Computed values

We ran rVV10 on BiF$_2$S$_2$Sb (Pmn2$_1$, #31) and found that its hole mass (harmonic mean over directions) is 0.790 m_e and its highest zone-centre vibration of the computed cell is 322.1 cm⁻¹. We ran optB88-vdW on Br$_5$H$_2$In (P1, #1) and found that its hole mass (harmonic mean over directions) is 1.182 m_e. When GeIr$_3$Mn$_3$Si$_2$Zr$_3$ (Imm2, #44) is calculated with HSE06, the hole mass (harmonic mean over directions) is 0.326 m_e and the energy of mixing from ZrMnIrGe and ZrMnIrSi in the F-43m structure is -0.029 meV/atom. We ran r2SCAN on potassium indium chloride (KInCl$_3$) (R3, #146) and found that its hole mass (harmonic mean over directions) is 1.423 m_e. When ClOTl$_3$ (C2/m, #12) is calculated with r2SCAN+rVV10, the hole mass (harmonic mean over directions) is 0.290 m_e. When lead hafnium sulfide (PbHfS$_3$) (R3c, #161) (biaxially strained by -0.8% in the (0001) plane) is calculated with GLLB-SC, the hole mass (harmonic mean over directions) is 0.743 m_e. We ran PBEsol on Ag3TaSSe3 (R3m) and found that its hole mass (harmonic mean over directions) is 0.622 m_e, its shear modulus (Hill average) is 12.59 GPa, its Young's modulus (Hill average) is 32.59 GPa, its elastic constant C11 is 40.81 GPa and its elastic constant C12 is 15.42 GPa. We ran AM05 on half-Heusler IrSnTa and found that its hole mass (harmonic mean over directions) is 0.686 m_e. When calcium zinc oxide (Ca$_3$Zn$_5$O$_8$) (P3m1, #156) is calculated with r2SCAN, the hole mass (harmonic mean over directions) is 1.331 m_e. When SiO$_2$ (silicon(IV) oxide) (P2$_1$/c, #14) (-2.25% biaxial (100) strain at constant perpendicular cell length) is calculated with PBEsol (remark: doubtful), the hole mass (harmonic mean over directions) is 3.044 m_e. When C$_5$H$_{10}$N$_2$O$_7$P$_2$ (P$\bar{1}$, #2) (under 2 GPa) is calculated with r2SCAN+D4, the hole mass (harmonic mean over directions) is 3.309 m_e. We ran optB88-vdW on magnesium mercury zinc sulfide (MgHgZn$_2$S$_4$) (R3m, #160) and found that its hole mass (harmonic mean over directions) is 0.459 m_e.